DFT results

With r2SCAN+rVV10, we obtain for HgOsCl6 (space group C2/c) a nearest neighbours (Os–Cl) of 2.28 Å and a nearest neighbours (Hg–Cl) of 2.53 Å.